Ba3CeMn2O9 in P-3m1 by r²SCAN+U shifted to the HSE06 gap -> ordinary index no at 589 nm (E ⊥ c) 2.55, nc(589 nm) 2.59
Mg3O11Ta6 in P-3m1, trigonal by r²SCAN shifted to the HSE06 gap -> ordinary index no at 589 nm (E ⊥ c) 2.75, nc(589 nm) 2.73
SrTiSi3O9 in P-6c2 by r²SCAN shifted to the HSE06 gap -> ordinary index no at 589 nm (E ⊥ c) 1.74, nc(589 nm) 1.76
Br5LiMnRb2 in Cmc21, orthorhombic by r²SCAN+U+rVV10 shifted to the HSE06 gap -> a-axis refractive index at 589 nm 1.78, refractive index n along [010] at λ = 589 nm 1.78, nc(589 nm) 1.76
Br4NaY in P2/m, monoclinic by r²SCAN+rVV10 shifted to the HSE06 gap -> 589 nm refractive index along an indicatrix axis inclined at 31° to a 1.82, refractive index n along [010] at λ = 589 nm 1.86, 589 nm refractive index for polarization 30° off the c-axis 1.89
ordered PtSe0.5S1.5 in C2/m, monoclinic by r²SCAN+rVV10 shifted to the HSE06 gap -> refractive index at 589 nm normal to the bc plane 3.94, nc(589 nm) 4.84, refractive index n along [010] at λ = 589 nm 4.90
Nb2O11Sr6 in P1, triclinic by r²SCAN shifted to the HSE06 gap -> 589 nm refractive index along an indicatrix axis inclined at 22° to a 1.96, n(589 nm) at 53° from the b axis 1.97, refractive index at 589 nm approximately along c* 1.98
AuRbTe3Zr in P21/m, monoclinic by r²SCAN+rVV10 shifted to the HSE06 gap -> 589 nm refractive index along an indicatrix axis inclined at 9° to a 3.20, refractive index n along [010] at λ = 589 nm 3.37, refractive index at 589 nm approximately along c* 4.06
Br8KNa2Nb in P-1, triclinic by r²SCAN+rVV10 shifted to the HSE06 gap -> 589 nm refractive index for polarization 43° off the c-axis 2.41, n(589 nm) at 23° from the b axis 2.28, 589 nm refractive index for polarization 47° off the c-axis 3.19
AuI3La4O4 in Amm2, orthorhombic by r²SCAN+rVV10 shifted to the HSE06 gap -> a-axis refractive index at 589 nm 2.51, refractive index n along [010] at λ = 589 nm 2.51, nc(589 nm) 2.43
KNaS3 in Cmc21 by r²SCAN+rVV10 shifted to the HSE06 gap -> a-axis refractive index at 589 nm 2.41, refractive index n along [010] at λ = 589 nm 1.83, nc(589 nm) 2.13
Ag2KPSSe3 in Cm, monoclinic by r²SCAN+rVV10 shifted to the HSE06 gap -> 589 nm refractive index along an indicatrix axis inclined at 11° to a 2.54, 589 nm refractive index for polarization 52° off the c-axis 2.78, refractive index n along [010] at λ = 589 nm 2.79
CoO5Tc in C2/c, monoclinic by r²SCAN+U shifted to the HSE06 gap -> RI at 589 nm (almost normal to the bc plane) 2.18, refractive index n along [010] at λ = 589 nm 2.31, 589 nm refractive index for polarization 3° off the c-axis 2.86
ordered K2.5Li0.5As in P63/mmc, hexagonal by r²SCAN+rVV10 shifted to the HSE06 gap -> ordinary index no at 589 nm (E ⊥ c) 2.72, nc(589 nm) 3.10
CaHfO7Si2 in C2, monoclinic by r²SCAN shifted to the HSE06 gap -> 589 nm refractive index for polarization 6° off the c-axis 1.72, refractive index n along [010] at λ = 589 nm 1.75, RI at 589 nm (almost normal to the bc plane) 1.76
Mg2VO3 in P-3m1 by r²SCAN+U shifted to the HSE06 gap -> ordinary index no at 589 nm (E ⊥ c) 1.98, nc(589 nm) 1.88